Task: estimate the DFT-r2SCAN result for Ag3Cu (I4/mmm).
Answer: cell volume 127.1 Å³, number of formula units Z 2 and volume per atom 15.89 Å³

Task: estimate the PET-OMat-S (machine-learned potential) result for AlBAs<sub>2</sub> (P-4m2, #115).
Answer: volume of the conventional unit cell 147.8 Å³ and number of formula units Z 2

Q: What does MS2 give for scandium chloride (ScCl<sub>3</sub>) (Pm-3m, #221)?
A: The volume of the conventional unit cell is 122.9 Å³, the number of formula units Z is 1 and the volume per atom is 30.73 Å³.

Task: estimate the DFT (LDA) result for Sr<sub>2</sub>Cu<sub>2</sub>HgO<sub>2</sub>Se<sub>2</sub> (I4/mmm, #139).
Answer: unit cell volume (Z = 2) 319.0 Å³

Q: What does DFT-HSE06 give for Ag<sub>2</sub>CdSiS<sub>2</sub>Se<sub>2</sub> (P1, #1)?
A: The conventional cell volume is 192.6 Å³, the number of atoms in the cell is 8 and the volume per atom is 24.07 Å³.

Task: estimate the DFT-r2SCAN result for magnesium niobium nitride (MgNb<sub>3</sub>N<sub>4</sub>) (Cmmm, #65).
Answer: unit-cell volume (Z = 2) 167.4 Å³ and volume per atom 10.46 Å³

Task: estimate the DFT-HSE06 result for La<sub>5</sub>BiTi<sub>6</sub>Sb<sub>6</sub>O<sub>36</sub> (C2, #5).
Answer: unit cell volume 1453 Å³ and number of formula units Z 2

Task: estimate the DFT-r2SCAN result for Ni<sub>2</sub>Pt<sub>3</sub> intermetallic (C2/m, #12).
Answer: conventional cell volume (Z = 2) 136.4 Å³

Q: What does r2SCAN+rVV10 give for AgTaO(SeO<sub>3</sub>)<sub>2</sub> (Cmcm, #63)?
A: The unit cell volume is 603.7 Å³ and the number of formula units Z is 4.

Task: estimate the MACE-MPA-0+D3(BJ) (machine-learned potential) result for K6OBr4 (R-3c).
Answer: volume of the unit cell (hexagonal axes) 2130 Å³ and number of formula units Z 6

Task: estimate the DFT (LDA) result for cesium palladium selenide (Cs<sub>2</sub>PdSe<sub>8</sub>) (I4<sub>1</sub>/acd, #142).
Answer: unit cell volume 2647 Å³ and number of formula units Z 8

Task: estimate the DFT-r2SCAN result for CoIrAgAl3 (I4/mmm).
Answer: cell volume (24 atoms) 331.9 Å³

Task: estimate the DFT-HSE06 result for Mg<sub>2</sub>Y<sub>3</sub>Ga intermetallic (P-3m1, #164).
Answer: cell volume (6 atoms) 153.5 Å³ and volume per atom 25.59 Å³

Task: estimate the PW91 result for ordered Mg<sub>0.5</sub>Zn<sub>0.5</sub>O (P4/mmm, #123).
Answer: unit-cell volume (4 atoms) 39.38 Å³ and volume per atom 9.844 Å³

Q: What does DFT-PBEsol give for Pd5AuSn3 (P63/mcm)?
A: The unit cell volume (18 atoms) is 302.1 Å³.

Task: estimate the N12 result for lanthanum antimonide (LaSb) (P4/mmm, #123).
Answer: volume of the conventional unit cell 57.41 Å³ and number of formula units Z 1

Task: estimate the DFT (LDA) result for Li<sub>3</sub>Ti<sub>3</sub>Ir<sub>3</sub>Sn<sub>2</sub>Si (Imm2, #44).
Answer: unit cell volume 340.2 Å³, number of atoms in the cell 24 and volume per atom 14.18 Å³

Task: estimate the EAM (force field) result for h-TiAl<sub>2</sub>.
Answer: unit cell volume 205.5 Å³ and number of atoms in the cell 12

Task: estimate the DFT-r2SCAN result for manganese arsenide (Mn<sub>2</sub>As) (P4/nmm, #129).
Answer: volume of the unit cell 94.14 Å³ and number of atoms in the cell 6

Q: What does DFT-PBEsol give for mercury oxide (HgO) (Pm-3n, #223)?
A: The unit cell volume (12 atoms) is 258.3 Å³.

Q: What does DFT-PBEsol give for lithium lead sulfide (Li<sub>2</sub>PbS<sub>3</sub>) (Imm2, #44)?
A: The unit cell volume is 269.5 Å³ and the number of formula units Z is 2.

Task: estimate the DFT-PBEsol result for Ti<sub>2</sub>MoCo intermetallic (P4/mmm, #123).
Answer: conventional cell volume (Z = 1) 56.06 Å³ and volume per atom 14.01 Å³

Task: estimate the PET-OMat-S (machine-learned potential) result for La<sub>2</sub>C<sub>2</sub>As<sub>4</sub>ClF (Pm, #6).
Answer: unit cell volume 257.0 Å³, number of atoms in the cell 10 and volume per atom 25.70 Å³

Task: estimate the DFT (LDA) result for cesium cadmium gallium selenide (CsCd<sub>2</sub>GaSe<sub>4</sub>) (I-42m, #121) (remark: doubtful: a reported test of magnetic order or of stability may not show what is said of it).
Answer: unit-cell volume (16 atoms) 447.1 Å³